DFT results

DFT-r2SCAN gives monoclinic SrRhCu (space group C2/m) a magnetisation of 0.015 T and a spin polarisation at Fermi level of -4 %.
DFT-r2SCAN gives Ta3MoMn2 (space group P4/mmm) a magnetisation of 0.039 T and a spin polarisation at Fermi level of -24 %.
DFT-r2SCAN gives monoclinic La$_{4}$FeZn (space group C2/c) a magnetisation of 0.056 T and a spin polarisation at Fermi level of -13 %.
DFT-r2SCAN predicts that Cu3Au-type Mn$_{3}$Rh has a magnetisation of 0.80 T and a spin polarisation at Fermi level of -53 %.
r2SCAN+rVV10 gives triclinic C$_{16}$H$_{12}$Br$_{2}$CuN$_{8}$ (space group P$\bar{1}$) a magnetisation of 0.027 T.
DFT-r2SCAN predicts that cubic Rb$_{2}$LiGdF$_{6}$ (space group Fm$\bar{3}$m) has a magnetisation of 0.51 T.
r2SCAN+U+rVV10 predicts that monoclinic MoP$_{5}$O$_{15}$ (space group P2$_{1}$/m) has a magnetisation of 0.039 T.
DFT-r2SCAN gives rhombohedral Li$_{4}$AmAs$_{2}$ (space group R$\bar{3}$m) a magnetisation of 0.64 T and a spin polarisation at Fermi level of 100 %.
r2SCAN+rVV10 predicts that orthorhombic AmICl (space group Pnma) has a magnetisation of 0.93 T.
r2SCAN+rVV10 predicts that monoclinic CrHfTe$_{4}$ (space group P2/m) has a magnetisation of 0.18 T and a spin polarisation at Fermi level of 36 %.
DFT-r2SCAN gives tetragonal Mn$_{2}$Au$_{6}$Ga (space group P4$_{2}$/mnm) a magnetisation of 0.68 T and a spin polarisation at Fermi level of -25 %.
DFT-r2SCAN predicts that YHfCo10 (space group Pmmm) has a magnetisation of 1.13 T and a spin polarisation at Fermi level of -49 %.